BaAu$_{2}$Se$_{2}$ [C2/m] was studied in r2SCAN+rVV10, where its unit cell volume (Z = 2) equals 272.9 Å³.

LaIrIn [Pnma] was studied in DFT (r2SCAN), where its unit-cell volume equals 278.0 Å³, its number of atoms in the cell equals 12 and its volume per atom equals 23.17 Å³.

post-perovskite CaSnO$_{3}$ was studied in hybrid DFT (HSE06), where its unit cell volume (Z = 4) equals 243.4 Å³.

In$_{4}$Al$_{2}$NP$_{5}$ [Pm] was studied in MACE-MPA-0 (machine-learned potential), where its cell volume V (Z = 1) equals 269.2 Å³.

Within DFT (r2SCAN), Cr6AgSe8 [R-3] is found to have a volume of the conventional unit cell (hexagonal axes) of 824.7 Å³, a number of atoms in the cell of 45 and a volume per atom of 18.33 Å³.

Within DFT-PBE, O3-NaCoO$_{2}$ is found to have a conventional cell volume (hexagonal axes) of 117.2 Å³, a number of formula units Z of 3 and a volume per atom of 9.765 Å³.

Within DFT-PBEsol, Mo3Nb2Cr3N8 [Pm] (remark: not the ground state) is found to have a cell volume V (Z = 1) of 152.5 Å³.

Within PET-OMat-S (machine-learned potential), CaMgAu4In2 [C2/m] (remark: doubtful) is found to have a unit-cell volume (Z = 2) of 332.7 Å³.

Au$_{4}$Ag$_{2}$In$_{3}$ [C2/m] was studied in HSEsol+SOC, where its cell volume equals 336.9 Å³ and its number of formula units Z equals 2.

FePdAs [P4/nmm] was studied in DFT-PBEsol, where its unit cell volume (6 atoms) equals 81.60 Å³ and its volume per atom equals 13.60 Å³.

Within EAM (force field), TaW$_{2}$Ti [Pmmm] is found to have a conventional cell volume (Z = 1) of 66.90 Å³.

RhPd$_{2}$ [P$\bar{3}$m1] was studied in DFT-PBEsol, where its cell volume V equals 42.57 Å³, its number of atoms in the cell equals 3 and its volume per atom equals 14.19 Å³.

Within EAM (force field), hcp Al [P6$_{3}$/mmc] is found to have a unit cell volume (2 atoms) of 33.97 Å³ and a volume per atom of 16.98 Å³.

Within hybrid DFT (HSE06), LaInBiN [R3m] is found to have a cell volume V (hexagonal axes, 12 atoms) of 311.6 Å³.

KPu$_{3}$Cl$_{8}$ [Pm$\bar{3}$m] was studied in r2SCAN+rVV10, where its conventional cell volume equals 323.9 Å³, its number of atoms in the cell equals 12 and its volume per atom equals 26.99 Å³.

Within DFT-PBEsol, Mg$_{4}$CdO$_{5}$ [Immm] is found to have a unit cell volume of 203.9 Å³ and a number of formula units Z of 2.